Simulation summary

crystal  symmetry  theory  remark  result
ordered Ga0.25Sc0.75N  No. 47  GGA-PBEsol  -  cell volume 86.49 Å³; number of atoms in the cell 8
Cr-Cu-Zn-Ga compound CrCu2ZnGa2  No. 123  r²SCAN  -  volume of the unit cell (Z = 1) 80.40 Å³; volume per atom 13.40 Å³
Mn-Fe-Ga compound MnFe2Ga  No. 123  GGA-PBEsol  not the ground state  cell volume (Z = 2) 94.13 Å³
potassium platinum bromide (K2PtBr4)  No. 123  r²SCAN  -  unit cell volume (7 atoms) 238.1 Å³
ordered In0.75Ga0.25Te0.5S0.5  No. 8  PET-OMat-S+D3(BJ) (machine-learned potential)  -  unit cell volume 481.3 Å³; number of atoms in the cell 16
Mg-Bi compound MgBi  No. 166  r2SCAN+rVV10  -  cell volume (hexagonal axes, 36 atoms) 1020 Å³
HfPt2O6  P-31m  GGA-PBEsol  -  unit-cell volume 101.4 Å³; number of atoms in the cell 9; volume per atom 11.26 Å³
strontium magnesium aluminum nitride (Sr2MgAlN3)  No. 2  r²SCAN  -  unit cell volume 214.9 Å³; number of atoms in the cell 14; volume per atom 15.35 Å³
Mg6SeS5  No. 6  MS1  -  unit cell volume (12 atoms) 280.7 Å³
platinum nickel selenide (PtNiSe2)  No. 160  PBE+D3(BJ)  -  cell volume V (hexagonal axes, Z = 3) 212.4 Å³
yttrium thorium carbide (YTh3C4)  No. 65  GGA-PBEsol  -  unit-cell volume 285.0 Å³; number of atoms in the cell 16
Cu2MgO3  Pmmn  r2SCAN+U+rVV10  -  unit cell volume 117.0 Å³; number of formula units Z 2